Simulation summary

Calculations on K4ThSe4 in C2/m with LDA (remark: doubtful) yield a hole eff. mass (directional harmonic avg.) of 1.357 m_e.
With PBEsol, we obtain for ScYSe$_2$O$_6$F$_2$ in Pm, No. 6 (ε$_{biax}$ = +0.8% in the (010) plane) a hole eff. mass (directional harmonic avg.) of 1.852 m_e, a strain energy of 0.859 meV atom⁻¹ and an average in-plane stress (tensile positive) of 1.258 GPa.
With PBEsol, we obtain for Ba$_2$C$_2$Te in C2/m, No. 12 a hole eff. mass (directional harmonic avg.) of 0.665 m_e, an isotropic shear modulus μ (Hill approximation) of 9.56 GPa, a modulus of elasticity (Hill average) of 26.30 GPa, a Voigt-Reuss-Hill Poisson ratio ν$_{VRH}$ of 0.376 and an isotropic aggregate V$_P$ of 3.194 km/s.
With GFN1-xTB (tight binding), we obtain for boron phosphide in P6$_3$/mmc, No. 194 a hole eff. mass (directional harmonic avg.) of 0.506 m_e.